CaInSn (P21/c) | DFT (r2SCAN) | electronic density of states at the Fermi level N(E_F) 0.19 per eV per atom